Computed values

formula & symmetry & theory & calculated band gap [eV] \\
\hline
triclinic LiCe3(PO4)4 & P1 & HSE06 & 0.36 \\
tetragonal KLiMgS2 & I-4m2 & HSE06 & 4.16 \\
cubic Cs2CdGeCl6 & Fm-3m & HSE06 & 2.66 \\
hexagonal perovskite Ba3MgSb2O9 & - & HSE06 & 4.82 \\